First-principles data

KSrLaO3 in Imm2 / a learned potential, harmonic, on a structure that the potential relaxed and DFT didn't / upper edge divided by lower edge of the lowest-frequency gap in the phonon spectrum computed with a machine-learning force field (1 without a gap) 1 / zero-point energy from a machine-learned potential 42.5 meV/atom / harmonic lattice entropy at 298 K from ML force field phonons 164.4 J/(mol K)
Ba5Zr5Ge2S19 in P2_1/m / a learned potential, harmonic, on a structure that the potential relaxed and DFT didn't / upper edge divided by lower edge of the lowest-frequency gap in the phonon spectrum computed with a machine-learning force field (1 without a gap) 1 / zero-point energy from a machine-learned potential 35.0 meV/atom / harmonic lattice entropy at 298 K from ML force field phonons 1051 J/(mol K)
Pb3GeS4 in P2_13 / a learned potential, harmonic, on a structure that the potential relaxed and DFT didn't / upper edge divided by lower edge of the lowest-frequency gap in the phonon spectrum computed with a machine-learning force field (1 without a gap) 1.16 / zero-point energy from a machine-learned potential 26.9 meV/atom / harmonic lattice entropy at 298 K from ML force field phonons 324.0 J/(mol K)
Li3Co5O8 in R-3m / a learned potential, harmonic, on a structure that the potential relaxed and DFT didn't / upper edge divided by lower edge of the lowest-frequency gap in the phonon spectrum computed with a machine-learning force field (1 without a gap) 1 / zero-point energy from a machine-learned potential 72.4 meV/atom / harmonic lattice entropy at 298 K from ML force field phonons 242 J/(mol K)
Ba7CaNd4Zn24 in Cm / a learned potential, harmonic, on a structure that the potential relaxed and DFT didn't / upper edge divided by lower edge of the lowest-frequency gap in the phonon spectrum computed with a machine-learning force field (1 without a gap) 1 / zero-point energy from a machine-learned potential 19.3 meV/atom / harmonic lattice entropy at 298 K from ML force field phonons 1602 J/(mol K)
CrNiRh in Pmma / PET-OMat, harmonic, on a structure that the potential relaxed and DFT didn't / upper edge divided by lower edge of the lowest-frequency gap in the phonon spectrum computed with a machine-learning force field (1 without a gap) 1 / zero-point energy from a machine-learned potential 33.1 meV/atom / harmonic lattice entropy at 298 K from ML force field phonons 92.1 J/(mol K)
KW2O6 in P4/mmm / PET-MAD, harmonic (on a structure that the potential relaxed and DFT didn't) / upper edge divided by lower edge of the lowest-frequency gap in the phonon spectrum computed with a machine-learning force field (1 without a gap) 1 / zero-point energy from a machine-learned potential 61.3 meV/atom / harmonic lattice entropy at 298 K from ML force field phonons 180.0 J/(mol K) / harmonic vibrational heat capacity at T = 298 K using a machine-learning force field (MLFF) 179.1 J/(mol K)
K2NaP in Cmcm, element: Na / PET-OMAD, harmonic (on a structure that the potential relaxed and DFT didn't) / upper edge divided by lower edge of the lowest-frequency gap in the phonon spectrum computed with a machine-learning force field (1 without a gap) 1.11 / zero-point energy from a machine-learned potential 21.9 meV/atom / harmonic lattice entropy at 298 K from ML force field phonons 171.2 J/(mol K) / harmonic vibrational heat capacity at T = 298 K using a machine-learning force field (MLFF) 96.4 J/(mol K) / average vibrational frequency of Na from a machine-learning potential 150 cm⁻¹ / √⟨u²⟩ per Cartesian direction for Na at T = 298 K (machine-learned force field) 0.192 Å
NaNiF3 (sodium nickel fluoride) in R3 / a learned potential, harmonic, on a structure that the potential relaxed and DFT didn't / upper edge divided by lower edge of the lowest-frequency gap in the phonon spectrum computed with a machine-learning force field (1 without a gap) 1 / zero-point energy from a machine-learned potential 47.0 meV/atom / harmonic lattice entropy at 298 K from ML force field phonons 133.0 J/(mol K)
Pt4SiH2 in P4/mmm, element: H, at: M / a learned potential, harmonic, on a structure that the potential relaxed and DFT didn't / upper edge divided by lower edge of the lowest-frequency gap in the phonon spectrum computed with a machine-learning force field (1 without a gap) 1.48 / zero-point energy from a machine-learned potential 53.9 meV/atom / harmonic lattice entropy at 298 K from ML force field phonons 186.9 J/(mol K) / frequency of the lowest phonon branch at M with a machine-learned interatomic potential (negative values denote imaginary frequencies) 29 cm⁻¹ / average vibrational frequency of H from a machine-learning potential 580 cm⁻¹ / √⟨u²⟩ per Cartesian direction for H at T = 298 K (machine-learned force field) 0.196 Å
ZrOTe in P4/nmm / PET-OMat, harmonic (on a structure that the potential relaxed and DFT didn't) / upper edge divided by lower edge of the lowest-frequency gap in the phonon spectrum computed with a machine-learning force field (1 without a gap) 1.09 / zero-point energy from a machine-learned potential 41.9 meV/atom / harmonic lattice entropy at 298 K from ML force field phonons 91.2 J/(mol K) / harmonic vibrational heat capacity at T = 298 K using a machine-learning force field (MLFF) 66.0 J/(mol K)
Gd2OsIrH4 in Amm2, element: H / a learned potential, harmonic, on a structure that the potential relaxed and DFT didn't / upper edge divided by lower edge of the lowest-frequency gap in the phonon spectrum computed with a machine-learning force field (1 without a gap) 4.53 / zero-point energy from a machine-learned potential 119.4 meV/atom / harmonic lattice entropy at 298 K from ML force field phonons 177.6 J/(mol K) / average vibrational frequency of H from a machine-learning potential 1173 cm⁻¹ / √⟨u²⟩ per Cartesian direction for H at T = 298 K (machine-learned force field) 0.142 Å
BiB3S6 in P21/c / a learned potential, harmonic, on a structure that the potential relaxed and DFT didn't / upper edge divided by lower edge of the lowest-frequency gap in the phonon spectrum computed with a machine-learning force field (1 without a gap) 1.09 / zero-point energy from a machine-learned potential 67.7 meV/atom / harmonic lattice entropy at 298 K from ML force field phonons 255 J/(mol K)
SrTlSn in P6_3mc / a learned potential, harmonic, on a structure that the potential relaxed and DFT didn't / upper edge divided by lower edge of the lowest-frequency gap in the phonon spectrum computed with a machine-learning force field (1 without a gap) 1.16 / zero-point energy from a machine-learned potential 16.3 meV/atom / harmonic lattice entropy at 298 K from ML force field phonons 150.6 J/(mol K)
LaNiCuGe2 in I-4m2 / PET-MAD, harmonic (on a structure that the potential relaxed and DFT didn't) / upper edge divided by lower edge of the lowest-frequency gap in the phonon spectrum computed with a machine-learning force field (1 without a gap) 1 / zero-point energy from a machine-learned potential 26.3 meV/atom / harmonic lattice entropy at 298 K from ML force field phonons 186.0 J/(mol K) / harmonic vibrational heat capacity at T = 298 K using a machine-learning force field (MLFF) 119.5 J/(mol K)
Ba2PdBiS in P63/mmc / a learned potential, harmonic, on a structure that the potential relaxed and DFT didn't / upper edge divided by lower edge of the lowest-frequency gap in the phonon spectrum computed with a machine-learning force field (1 without a gap) 1 / zero-point energy from a machine-learned potential 19.1 meV/atom / harmonic lattice entropy at 298 K from ML force field phonons 231.0 J/(mol K)